{"compound": "Pb(OH)I", "space_group": "Pnma", "system": "Cl on O's site", "method": "r2SCAN with HSE06 band edges", "transition level above valence band (+1/-1) [eV]": 2.12, "transition level below conduction band (+1/-1) [eV]": 1.56}
{"compound": "Zn3BeTe4", "space_group": "P-4m2, #115", "system": "biaxially strained by -1.2% in the (100) plane", "method": "LDA", "energy relative to the unstrained cell [meV/atom]": 2.795, "mean in-plane stress, positive in tension [GPa]": -1.384}
{"compound": "Zr2HfSeS5", "space_group": "Cm, #8", "method": "rVV10", "calculated band gap [eV]": 0.7}
{"compound": "Al3Zr12Mg", "space_group": "P4/mmm, #123", "method": "r2SCAN", "unscreened plasma energy of free electrons [eV]": 2.99, "lowest plasmon [eV]": 15.95, "plasmonic quality −ε1/ε2 at 633 nm": 0.03, "sunlight absorbed by an opaque piece [%]": 38, "daylight through a 10 nm film [%]": 20, "width of hyperbolic range [eV]": 0.00}
{"compound": "CuRuLa3", "space_group": "C2/m, #12", "method": "r2SCAN", "interband ε2 (3 eV)": 14, "interband ε2 (5 eV)": 6.6}
{"compound": "Sb3AsTe6", "space_group": "Cm, #8", "method": "r2SCAN+D4", "barrier to sliding [meV/Å²]": 2.23}
{"compound": "silica (SiO2)", "space_group": "I-43m, #217", "method": "r2SCAN", "shear modulus [GPa]": 24, "Young's modulus [GPa]": 51, "measured": "SiO2 (amorphous): Young's modulus = 72.4 GPa (fiber); SiO2 (amorphous, glass): shear modulus = 31 GPa"}
{"compound": "GaCu2NdSr2O7", "space_group": "Ima2, #46", "method": "HSE06", "remark": "4f levels left out", "calculated band gap [eV]": 2.7}